DFT results

DFT-r2SCAN gives AlInHf₂ [I-4m2] a unit cell volume of 162.9 Å³ and a number of formula units Z of 2.

PW91 predicts that L10 GaTi has a cell volume V (Z = 1) of 31.64 Å³.